| compound | symmetry | method | result |
|---|---|---|---|
| Cs4CdSb2Cl12 | R-3m | r²SCAN+rVV10 | root mean square atomic displacement (Cl, ∥ c, 298 K) 0.188 angstrom; √⟨u_⊥c²⟩ of Cl at 298 K 0.196 angstrom |
| EuFeTeO6 | P-31c | r²SCAN+U | root mean square atomic displacement (O, ∥ c, 298 K) 0.088 angstrom; √⟨u_⊥c²⟩ of O at 298 K 0.083 angstrom |
| KSH | P21/m | DFT (r2SCAN) | S a-axis RMS displacement at 298 K 0.176 angstrom; S rms displacement from equilibrium along b, ⟨u_b²⟩^(1/2), at 298 K 0.176 angstrom; root mean square atomic displacement (S, ∥ c, 298 K) 0.170 angstrom |
| HfZr2Pd4Sb4 | I-42m | DFT (r2SCAN) | root mean square atomic displacement (Sb, ∥ c, 298 K) 0.076 angstrom; √⟨u_⊥c²⟩ of Sb at 298 K 0.076 angstrom |
| CsAgNpS3 | Cmcm | r²SCAN+rVV10 | Cs a-axis RMS displacement at 298 K 0.135 angstrom; Cs rms displacement from equilibrium along b, ⟨u_b²⟩^(1/2), at 298 K 0.121 angstrom; root mean square atomic displacement (Cs, ∥ c, 298 K) 0.147 angstrom; Ag a-axis RMS displacement at 298 K 0.112 angstrom; Ag rms displacement from equilibrium along b, ⟨u_b²⟩^(1/2), at 298 K 0.143 angstrom; root mean square atomic displacement (Ag, ∥ c, 298 K) 0.094 angstrom |
| Sm2SnS5 | Pbam | DFT (r2SCAN) | S a-axis RMS displacement at 298 K 0.087 angstrom; S rms displacement from equilibrium along b, ⟨u_b²⟩^(1/2), at 298 K 0.086 angstrom; root mean square atomic displacement (S, ∥ c, 298 K) 0.081 angstrom |
| Cu3NbSe3S | R3m | DFT (r2SCAN) | root mean square atomic displacement (Cu, ∥ c, 298 K) 0.123 angstrom; √⟨u_⊥c²⟩ of Cu at 298 K 0.118 angstrom; root mean square atomic displacement (Nb, ∥ c, 298 K) 0.082 angstrom; √⟨u_⊥c²⟩ of Nb at 298 K 0.079 angstrom; root mean square atomic displacement (Se, ∥ c, 298 K) 0.106 angstrom; √⟨u_⊥c²⟩ of Se at 298 K 0.097 angstrom |
| Zn2GeSiP4 | I-4 | DFT (r2SCAN) | root mean square atomic displacement (Zn, ∥ c, 298 K) 0.094 angstrom; √⟨u_⊥c²⟩ of Zn at 298 K 0.092 angstrom; root mean square atomic displacement (Ge, ∥ c, 298 K) 0.076 angstrom; √⟨u_⊥c²⟩ of Ge at 298 K 0.077 angstrom; root mean square atomic displacement (Si, ∥ c, 298 K) 0.075 angstrom; √⟨u_⊥c²⟩ of Si at 298 K 0.077 angstrom |